glassy SiScMgAlOxNy (Si:Sc:Mg:Al = 68:14:10:8, O:N = 77:23)
functional: DFT-HSE06
remark: a learned potential made the glass
calculated gap with tail states: 4.369 eV